1. BaCaZn2Ag2 [P-3m1]: GGA-PBEsol volume of the unit cell 146.0 Å³, number of formula units Z 1, volume per atom 24.34 Å³
2. NiAs-type CrTe: MACE-MPA-0 (machine-learned potential) conventional cell volume (Z = 2) 93.31 Å³
3. In4P6S18 [#14]: GGA-PBE unit cell volume (56 atoms) 1487 Å³
4. AlGa3BN5 [#160]: r2SCAN+SOC unit cell volume (hexagonal axes) 304.1 Å³, number of atoms in the cell 30, volume per atom 10.14 Å³
5. Sc2O3 [#114]: PET-MAD-S 1.6+D3(BJ) (machine-learned potential) unit-cell volume 282.0 Å³, number of formula units Z 4, volume per atom 14.10 Å³
6. AlYBi2O6 [#123]: r²SCAN unit cell volume (10 atoms) 133.1 Å³, volume per atom 13.31 Å³
7. Zn2Hg2P2BrCl [#156]: GGA-PBEsol cell volume V 195.4 Å³, number of formula units Z 1, volume per atom 24.42 Å³
8. Mo3GaO6 [#2]: r²SCAN volume of the unit cell (Z = 8) 964.8 Å³, volume per atom 12.06 Å³
9. NiPt2Fe [#123]: EAM (force field) conventional cell volume (Z = 1) 50.90 Å³
10. Fe3CoTa4 [#123]: GGA-PBEsol conventional cell volume 111.3 Å³, number of formula units Z 1, volume per atom 13.92 Å³
11. W4Ta [#166]: r²SCAN cell volume (hexagonal axes, 15 atoms) 243.7 Å³
12. BAlPSb [#156]: GGA-PBEsol unit cell volume 70.54 Å³, number of atoms in the cell 4
13. SnZnAg2S4 [#40]: r²SCAN volume of the conventional unit cell 734.6 Å³, number of formula units Z 4, volume per atom 22.96 Å³
14. Hf2ScCaON3 [#129]: GGA-PBEsol volume of the unit cell (16 atoms) 187.7 Å³, volume per atom 11.73 Å³
15. InAlK2Te4 [#121]: PET-OMat-S+D3(BJ) (machine-learned potential) cell volume 516.7 Å³, number of formula units Z 2
16. CuFeSbAsS6 [#146]: GGA-PBEsol unit cell volume (hexagonal axes) 553.7 Å³, number of atoms in the cell 30, volume per atom 18.46 Å³